DFT results

InAlPAs (space group Pmm2); DFT (LDA); unit cell volume 188.2 Å³; number of formula units Z 2
NiCu (space group P-6m2); DFT (LDA) (remark: doubtful); unit cell volume 103.8 Å³; number of formula units Z 5
CaTiAs2 (space group R-3m); DFT (r2SCAN); unit cell volume (hexagonal axes) 254.2 Å³; number of atoms in the cell 12
IrSeBr (space group P3m1); r2SCAN+rVV10; unit cell volume (3 atoms) 67.77 Å³
ZnSnO2 (space group P4mm); r2SCAN+rVV10; unit cell volume (Z = 1) 66.37 Å³
AgAl (space group I41/amd); EAM (force field); unit cell volume 134.1 Å³; number of atoms in the cell 8; volume per atom 16.76 Å³
La3RhZn (space group Fmmm); DFT (r2SCAN); unit cell volume 1066 Å³; number of formula units Z 8; volume per atom 26.64 Å³
TiSnS4 (space group P21/c); DFT (r2SCAN); unit cell volume (Z = 2) 232.8 Å³; volume per atom 19.40 Å³
scandium chloride (ScCl3) (space group R-3); DFT (r2SCAN); unit cell volume (hexagonal axes) 652.3 Å³; number of atoms in the cell 24; volume per atom 27.18 Å³
Ti6FeRuRh4 (space group I4/mmm); DFT-PBEsol; unit cell volume (24 atoms) 337.7 Å³; volume per atom 14.07 Å³
Ti3SiC (space group Cmcm); DFT (LDA); unit cell volume (20 atoms) 258.1 Å³
defect chalcopyrite zinc indium selenide; DFT-PBE; unit cell volume 397.4 Å³; number of atoms in the cell 14; volume per atom 28.39 Å³
Y2Ni2Se (space group R-3m); PET-OMat-S (machine-learned potential); unit cell volume (hexagonal axes, Z = 3) 306.8 Å³
TaRuAl (space group Cmcm); DFT-PBEsol; unit cell volume (Z = 4) 186.1 Å³; volume per atom 15.51 Å³
SnSi2GeO8 (space group P2); rigid-ion Morse (force field) (remark: doubtful: it relaxed to a cell whose proportions differ from the given one's by over 8%); unit cell volume 117.3 Å³; number of formula units Z 1
tungsten phosphide (WP) (space group P63mc); MACE-MPA-0 (machine-learned potential); unit cell volume 63.79 Å³; number of atoms in the cell 4; volume per atom 15.95 Å³
Gd2OBr2 (space group P-3m1); r2SCAN+rVV10; unit cell volume (Z = 1) 113.5 Å³; volume per atom 22.70 Å³
Ga8Te2Se3S3 (space group P3m1); PET-OMat-S+D3(BJ) (machine-learned potential); unit cell volume 393.7 Å³; number of formula units Z 1
Zr2SnSb3 (space group P-4m2); DFT-PBEsol; unit cell volume 140.7 Å³; number of formula units Z 1; volume per atom 23.45 Å³
Y3Ga3Ge2 (space group Cmcm); DFT (r2SCAN); unit cell volume 688.3 Å³; number of formula units Z 4; volume per atom 21.51 Å³
silver (Ag); SCC-DFTB (tight binding); unit cell volume 77.04 Å³; number of atoms in the cell 4
primitive-mixed CuAu CZTS; DFT (r2SCAN); unit cell volume 158.5 Å³; number of atoms in the cell 8
PdGe2 (space group Cmce); MACE-MPA-0 (machine-learned potential); unit cell volume 427.2 Å³; number of atoms in the cell 24; volume per atom 17.80 Å³
Ca2HFCl2 (space group P-4m2); HSE12; unit cell volume (6 atoms) 102.5 Å³